Computed values

DFT-r2SCAN gives V8W3Al in R3m, #160 a real dielectric function ε1(633 nm) of 5.0 and a dielectric loss factor ε″ at 633 nm wavelength of 34.